Calculated properties

1. Al5NP4 in Imm2: r2SCAN (remark: without LO-TO splitting) top zone-centre optical mode 661 cm^-1